DFT results

Calculations on hexagonal Ni2In (P63/mmc) with r²SCAN yield a mass density of 9.45 g cm⁻³, a decomposition energy (negative if stable) of 138 meV atom⁻¹, a cohesive energy E_c of 3.91 eV per atom and a D(E_F) of 0.49 per eV per atom.

Calculations on hcp Cd (P63/mmc) with PBE+D4 (remark: without LO-TO splitting) yield a highest Γ-point phonon frequency of 120 1/cm.

With r²SCAN, we obtain for trigonal LaThTaO6 (P321, #150) a max. k_t² of 1.5 %, a largest e_33 over all crystal orientations of 0.75 C/m², a maximum e31,f of 1.47 C/m², a highest thin-film figure of merit for energy harvesting (e31,f²/ε) of 9.9 GPa and a hydrostatic piezoelectric coefficient d_h of 0.0 pC/N.

With GGA-PBE, we obtain for hexagonal Zr5Sn3 (P6_3/mcm, #193) a mass density of 7.36 g cm⁻³, a decomposition energy (negative if stable) of -24 meV atom⁻¹, a cohesive energy E_c of 5.63 eV per atom and a D(E_F) of 0.55 per eV per atom.

Calculations on rhombohedral GaAlSb2 (R-3m, #166) with LAK yield a DOS near E_F (about ±0.2 eV) of 0.484 states/eV per atom and an average v_F of 9.596 10⁵ m/s.

With r²SCAN+D4, we obtain for hexagonal GaAlTe2 (P6_3mc, #186) a mass density of 4.71 g cm⁻³ and a decomposition energy (negative if stable) of -2 meV atom⁻¹.

With rev-vdW-DF2, we obtain for orthorhombic BN (Fmm2, #42) (+1.5% (010) biaxial strain) a largest B–ligand distance in the first coordination shell of 1.472 Å and a lattice strain perpendicular to the (010) planes of 0.108 %.

With PBEsol against the same mixture, we obtain for orthorhombic MgZrGe (Pnma, #62) (compare: mixture) a formation energy with respect to competing phases (PBEsol) of 70 meV atom⁻¹.